Calculated properties

DFT-HSE06 run on B2 IrAl (Pm-3m), As substituting for Ir, 1 in 16 finished: energy of substitution = 4.26 eV
r²SCAN+D3(BJ) run on Bi2IrSc4 (C2/c), Pt incorporated on the Ir sublattice, 1-in-4 replacement finished: energy of substitution = -0.47 eV